First-principles data

* cubic HfO2 (Fm-3m): GGA-PBE unit cell volume (Z = 4) 131.3 Å³